DFT results

crystal & space group & functional & energy above hull [meV/atom] & cohesive energy [eV/atom] & density [g/cm³] \\
\hline
C$_{15}$H$_{24}$CrN$_{3}$ & No. 146 & r2SCAN+rVV10 & 296 & 4.36 & 1.34 \\